DFT results

According to r2SCAN, PtCuAl3 [No. 11] has an interband ε2 (0.5 eV) of 54, an interband ε2 (0.75 eV) of 44, an interband ε2 (1 eV) of 31, an interband ε2 (1.25 eV) of 24, an interband ε2 (1.5 eV) of 21 and an interband ε2 (2 eV) of 13.